When tetragonal Ti2FePt (P4/mmm) is calculated with PBEsol, the unit cell volume (Z = 1) is 55.19 Å³.

We ran r2SCAN on tetragonal FrAgF3 (I4/mcm) and found that its volume of the unit cell is 371.8 Å³ and its number of formula units Z is 4.

We ran r2SCAN on VRe3B2 (Fmm2) and found that its unit cell volume is 268.8 Å³ and its number of formula units Z is 4.

We ran PBE on Ba2PbP2 (P-4m2) and found that its volume of the conventional unit cell (Z = 1) is 170.0 Å³.

We ran PET-OMAD-S (machine-learned potential) on cubic LiAuSb (P-43m) and found that its unit cell volume (Z = 4) is 259.5 Å³ and its volume per atom is 21.63 Å³.

We ran r2SCAN on tetragonal W2RuCu (P4/mmm) and found that its unit cell volume is 56.98 Å³, its number of atoms in the cell is 4 and its volume per atom is 14.24 Å³.

When Na2PuCuSb2 (Pmc21) is calculated with r2SCAN+rVV10, the unit cell volume (Z = 2) is 299.2 Å³.

We ran GFN1-xTB (tight binding) on gallium phosphide (GaP) and found that its cell volume is 180.3 Å³ and its number of formula units Z is 4.

We ran r2SCAN on Rh4AsP (P4/mmm) and found that its volume of the unit cell is 87.90 Å³ and its number of formula units Z is 1.

We ran PET-MAD-S 1.6 (machine-learned potential) on tetragonal Pb3GeS2SeTe (I4mm) and found that its volume of the conventional unit cell is 918.6 Å³, its number of formula units Z is 4 and its volume per atom is 28.71 Å³.

We ran r2SCAN+rVV10 on tetragonal Na2BeSnS4 (I-4) and found that its volume of the conventional unit cell is 352.5 Å³, its number of atoms in the cell is 16 and its volume per atom is 22.03 Å³.

We ran r2SCAN on orthorhombic BaCaGe (Pnma) and found that its unit-cell volume (12 atoms) is 399.4 Å³.

We ran r2SCAN+rVV10 on tetragonal ZnBeTe2 (P-4m2) and found that its unit cell volume (Z = 1) is 100.7 Å³ and its volume per atom is 25.18 Å³.

When tetragonal V5Mo4Al (P4/mmm) is calculated with r2SCAN+rVV10, the conventional cell volume is 142.7 Å³ and the number of formula units Z is 1.

We ran GFN1-xTB (tight binding) on In6P4SbAs (Pm) and found that its unit-cell volume is 334.4 Å³ and its number of formula units Z is 1.

When rhombohedral BeZn4S4Te (R3m) is calculated with HISS, the volume of the unit cell (hexagonal axes, Z = 3) is 604.8 Å³.